{"compound": "Sc4Ru3Sn", "space_group": "R-3m", "method": "r²SCAN", "formation energy relative to the convex hull [meV per atom]": 7, "cohesive energy [eV atom⁻¹]": 5.42, "electronic DOS g(EF) [per eV per atom]": 0.44, "unenhanced Sommerfeld coefficient γ [mJ/(mol K²)]": 8.40, "crystallographic density Dx [g/cm^3]": 7.09, "formation energy E_f calculated with spin–orbit coupling (SOC) [eV atom⁻¹]": -0.634}
{"compound": "LaYMgGa", "space_group": "F4̄3m, #216", "method": "r²SCAN", "formation energy relative to the convex hull [meV per atom]": 78, "cohesive energy [eV atom⁻¹]": 3.52, "electronic DOS g(EF) [per eV per atom]": 0.66, "unenhanced Sommerfeld coefficient γ [mJ/(mol K²)]": 6.20, "crystallographic density Dx [g/cm^3]": 5.03}
{"compound": "FeCo5", "space_group": "P-3m1", "method": "r²SCAN", "formation energy relative to the convex hull [meV per atom]": 9, "cohesive energy [eV atom⁻¹]": 4.78, "electronic DOS g(EF) [per eV per atom]": 0.77, "unenhanced Sommerfeld coefficient γ [mJ/(mol K²)]": 10.86, "crystallographic density Dx [g/cm^3]": 8.73}
{"compound": "ZrNbAl", "space_group": "I4/mmm, #139", "method": "PBEsol+DMFT", "electronic heat capacity coefficient [mJ/(mol K²)]": 7.122}
{"compound": "TiPt₅", "space_group": "Cmmm, #65", "method": "PBEsol+DMFT", "electronic heat capacity coefficient [mJ/(mol K²)]": 11.844}
{"compound": "NiRh₂Pt₉", "space_group": "P4/mmm, #123", "method": "r²SCAN", "formation energy relative to the convex hull [meV per atom]": 11, "cohesive energy [eV atom⁻¹]": 5.59, "electronic DOS g(EF) [per eV per atom]": 1.19, "unenhanced Sommerfeld coefficient γ [mJ/(mol K²)]": 33.6, "crystallographic density Dx [g/cm^3]": 18.92, "formation energy E_f calculated with spin–orbit coupling (SOC) [eV atom⁻¹]": -0.039}
{"compound": "TiOsFeAl", "space_group": "F-43m", "method": "PBEsol+DMFT", "electronic heat capacity coefficient [mJ/(mol K²)]": 14.424}
{"compound": "Pt₃Zn", "space_group": "Cmmm, #65", "method": "r²SCAN", "formation energy relative to the convex hull [meV per atom]": 0.0, "cohesive energy [eV atom⁻¹]": 4.99, "electronic DOS g(EF) [per eV per atom]": 0.71, "unenhanced Sommerfeld coefficient γ [mJ/(mol K²)]": 6.68, "crystallographic density Dx [g/cm^3]": 18.25, "formation energy E_f calculated with spin–orbit coupling (SOC) [eV atom⁻¹]": -0.344}
{"compound": "ZnZrNb2O8", "space_group": "P2", "method": "r²SCAN", "entropy of lattice vibrations at 50 K [J/(mol K)]": 14, "entropy of lattice vibrations at 100 K [J/(mol K)]": 55, "entropy of lattice vibrations at 200 K [J/(mol K)]": 149, "entropy of lattice vibrations at 298 K [J/(mol K)]": 230, "entropy of lattice vibrations at 600 K [J/(mol K)]": 409, "entropy of lattice vibrations at 1000 K [J/(mol K)]": 556}
{"compound": "Ba5Sr2Nb3O15", "space_group": "I4", "method": "r²SCAN", "formation energy relative to the convex hull [meV per atom]": 28, "cohesive energy [eV atom⁻¹]": 6.11, "electronic DOS g(EF) [per eV per atom]": 0.38, "unenhanced Sommerfeld coefficient γ [mJ/(mol K²)]": 22.5, "crystallographic density Dx [g/cm^3]": 5.86}
{"compound": "Zr₄PdN₂", "space_group": "Cmcm, #63", "method": "r²SCAN", "formation energy relative to the convex hull [meV per atom]": 26, "cohesive energy [eV atom⁻¹]": 6.56, "electronic DOS g(EF) [per eV per atom]": 0.56, "unenhanced Sommerfeld coefficient γ [mJ/(mol K²)]": 9.24, "crystallographic density Dx [g/cm^3]": 7.54}
{"compound": "LaScCu₄", "space_group": "P6/mmm, #191", "method": "r²SCAN", "formation energy relative to the convex hull [meV per atom]": 9, "cohesive energy [eV atom⁻¹]": 4.13, "electronic DOS g(EF) [per eV per atom]": 0.59, "unenhanced Sommerfeld coefficient γ [mJ/(mol K²)]": 8.40, "crystallographic density Dx [g/cm^3]": 6.74}
{"compound": "AuCu3-type UGe₃", "experiment": "Sommerfeld coefficient = 20.4 mJ/(mol K²), density = 10.245 g/cm³ (Cu3Au type, X-ray), formation enthalpy = -25.5 kcal/mol, or -0.276 eV/atom (298 K)", "method": "r²SCAN", "formation energy relative to the convex hull [meV per atom]": 0.0, "cohesive energy [eV atom⁻¹]": 4.59, "electronic DOS g(EF) [per eV per atom]": 0.76, "unenhanced Sommerfeld coefficient γ [mJ/(mol K²)]": 7.16, "crystallographic density Dx [g/cm^3]": 9.98, "formation energy E_f calculated with spin–orbit coupling (SOC) [eV atom⁻¹]": -0.332}
{"compound": "NbAl₅", "space_group": "Cm, #8", "method": "PBEsol+DMFT", "electronic heat capacity coefficient [mJ/(mol K²)]": 5.376}
{"compound": "MnAu₆Ga", "space_group": "C2/m, #12", "method": "r²SCAN", "formation energy relative to the convex hull [meV per atom]": 36, "cohesive energy [eV atom⁻¹]": 3.47, "electronic DOS g(EF) [per eV per atom]": 0.28, "unenhanced Sommerfeld coefficient γ [mJ/(mol K²)]": 5.36, "crystallographic density Dx [g/cm^3]": 15.8, "formation energy E_f calculated with spin–orbit coupling (SOC) [eV atom⁻¹]": -0.155}
{"compound": "strontium selenide (SrSe)", "space_group": "P6₃/mmc, #194", "method": "PET-OMAD-S (machine-learned potential)", "entropy (298.15 K) [J/(mol K)]": 83.08}
{"compound": "Na3Y2ScSe6", "space_group": "C2/m", "method": "r²SCAN+rVV10", "constant-volume heat capacity at 50 K [J/(mol K)]": 96, "constant-volume heat capacity at 100 K [J/(mol K)]": 209, "constant-volume heat capacity at 200 K [J/(mol K)]": 271, "constant-volume heat capacity at 298 K [J/(mol K)]": 286, "constant-volume heat capacity at 600 K [J/(mol K)]": 296, "constant-volume heat capacity at 1000 K [J/(mol K)]": 298}
{"compound": "Ca₂Ni₄AgSb₃", "space_group": "P4̄m2, #115", "method": "PBEsol+DMFT", "electronic heat capacity coefficient [mJ/(mol K²)]": 18.41}
{"compound": "half-Heusler ScPtBi", "method": "r²SCAN", "average linear CTE at 300 K [×10⁻⁶ K⁻¹]": 9.439, "overall Grueneisen parameter (T = 300 K)": 1.778, "Cp at 300 K [J/(mol K)]": 72.81, "entropy (298.15 K) [J/(mol K)]": 115.14}
{"compound": "W₅N₆", "space_group": "P6₃/mcm, #193", "method": "r²SCAN", "entropy of lattice vibrations at 50 K [J/(mol K)]": 7, "entropy of lattice vibrations at 100 K [J/(mol K)]": 37, "entropy of lattice vibrations at 200 K [J/(mol K)]": 111, "entropy of lattice vibrations at 298 K [J/(mol K)]": 179, "entropy of lattice vibrations at 600 K [J/(mol K)]": 337, "entropy of lattice vibrations at 1000 K [J/(mol K)]": 468}
{"compound": "TlV₃O₈", "space_group": "P2₁/m, #11", "method": "r²SCAN", "entropy of lattice vibrations at 50 K [J/(mol K)]": 38, "entropy of lattice vibrations at 100 K [J/(mol K)]": 88, "entropy of lattice vibrations at 200 K [J/(mol K)]": 182, "entropy of lattice vibrations at 298 K [J/(mol K)]": 262, "entropy of lattice vibrations at 600 K [J/(mol K)]": 436, "entropy of lattice vibrations at 1000 K [J/(mol K)]": 578}
{"compound": "LaScPd", "space_group": "P4/nmm, #129", "method": "r²SCAN", "formation energy relative to the convex hull [meV per atom]": 6, "cohesive energy [eV atom⁻¹]": 4.64, "electronic DOS g(EF) [per eV per atom]": 1.09, "unenhanced Sommerfeld coefficient γ [mJ/(mol K²)]": 7.68, "crystallographic density Dx [g/cm^3]": 6.37}
{"compound": "SrCaN", "space_group": "P3m1, #156", "method": "r²SCAN+rVV10", "formation energy relative to the convex hull [meV per atom]": 22, "cohesive energy [eV atom⁻¹]": 3.79, "electronic DOS g(EF) [per eV per atom]": 0.27, "unenhanced Sommerfeld coefficient γ [mJ/(mol K²)]": 1.89, "crystallographic density Dx [g/cm^3]": 2.97}
{"compound": "Cr₂FeAl", "space_group": "Pmmm, #47", "system": "+2.4% isotropic strain within the (001) plane", "method": "PBEsol+DMFT", "electronic heat capacity coefficient [mJ/(mol K²)]": 21.184}
{"compound": "Rb₃KTl₄Cl₈", "space_group": "R3̄m, #166", "method": "r²SCAN+rVV10", "constant-volume heat capacity at 50 K [J/(mol K)]": 242, "constant-volume heat capacity at 100 K [J/(mol K)]": 342, "constant-volume heat capacity at 200 K [J/(mol K)]": 384, "constant-volume heat capacity at 298 K [J/(mol K)]": 392, "constant-volume heat capacity at 600 K [J/(mol K)]": 397, "constant-volume heat capacity at 1000 K [J/(mol K)]": 398}
{"compound": "Mo₂CoNi(100) surface", "space_group": "I4/mmm, #139", "system": "d_slab = 5.5 Å", "method": "PBEsol+DMFT", "electronic heat capacity coefficient [mJ/(mol K²)]": 20.416}
{"compound": "Lu₄CoCl₅", "space_group": "C2/m, #12", "method": "r²SCAN+rVV10", "formation energy relative to the convex hull [meV per atom]": 34, "cohesive energy [eV atom⁻¹]": 4.76, "electronic DOS g(EF) [per eV per atom]": 0.11, "unenhanced Sommerfeld coefficient γ [mJ/(mol K²)]": 2.7, "crystallographic density Dx [g/cm^3]": 6.40}
{"compound": "La2Pd3Zn4In", "space_group": "P-4m2", "method": "r²SCAN", "formation energy relative to the convex hull [meV per atom]": 56, "cohesive energy [eV atom⁻¹]": 3.47, "electronic DOS g(EF) [per eV per atom]": 0.58, "unenhanced Sommerfeld coefficient γ [mJ/(mol K²)]": 13.7, "crystallographic density Dx [g/cm^3]": 8.05}
{"compound": "Ta₂NbC₂", "space_group": "C2/c, #15", "method": "r²SCAN", "formation energy relative to the convex hull [meV per atom]": 52, "cohesive energy [eV atom⁻¹]": 8.17, "electronic DOS g(EF) [per eV per atom]": 0.33, "unenhanced Sommerfeld coefficient γ [mJ/(mol K²)]": 3.90, "crystallographic density Dx [g/cm^3]": 12.27, "formation energy E_f calculated with spin–orbit coupling (SOC) [eV atom⁻¹]": -0.653}
{"compound": "Pd8Si2S", "space_group": "C2/m", "system": "(110) surface, 7.6 Å film", "method": "PBEsol+DMFT", "electronic heat capacity coefficient [mJ/(mol K²)]": 10.52}
{"compound": "Ag₂GeTe₄", "space_group": "I4̄2m, #121", "method": "r²SCAN+rVV10", "formation energy relative to the convex hull [meV per atom]": 96, "cohesive energy [eV atom⁻¹]": 2.88, "electronic DOS g(EF) [per eV per atom]": 0.77, "unenhanced Sommerfeld coefficient γ [mJ/(mol K²)]": 12.74, "crystallographic density Dx [g/cm^3]": 6.27, "formation energy E_f calculated with spin–orbit coupling (SOC) [eV atom⁻¹]": 0.034}
{"compound": "Zr₂CI₂", "space_group": "P3̄m1, #164", "method": "r²SCAN+rVV10", "formation energy relative to the convex hull [meV per atom]": 0.0, "cohesive energy [eV atom⁻¹]": 5.59, "electronic DOS g(EF) [per eV per atom]": 0.15, "unenhanced Sommerfeld coefficient γ [mJ/(mol K²)]": 1.75, "crystallographic density Dx [g/cm^3]": 6.49, "formation energy E_f calculated with spin–orbit coupling (SOC) [eV atom⁻¹]": -1.061}